Simulation summary

| Formula | Functional | Change in stacking fault energy per unit solute concentration [mJ/m² per at.%] | Stacking-fault energy γSF of the unalloyed metal [mJ/m²] | Volume misfit of the solute atom [Å³] |
|---|---|---|---|---|
| Cu host with Mo solute | DFT-r2SCAN | 0.808 | 51.1 | 5.63 |